Calculations on Ge1 O8 Sn3 (space group Pmmm, no. 47) with MACE-MPA-0 (machine-learned potential) yield a cell volume of 142.5 Å³ and a number of formula units Z of 1. Calculations on Co3 Ge2 Si1 Ti3 (space group P-6, no. 174) with GGA-PBEsol yield a cell volume (9 atoms) of 117.3 Å³ and a volume per atom of 13.04 Å³. Calculations on the bismuth manganese chromium oxide Bi2MnCrO6 (space group P1, no. 1) with r2SCAN+U yield a cell volume (10 atoms) of 123.2 Å³. Calculations on the rubidium vanadium oxide Rb6V11O28 (space group Pm, no. 6) with r2SCAN+U yield a cell volume (45 atoms) of 679.5 Å³ and a volume per atom of 15.10 Å³.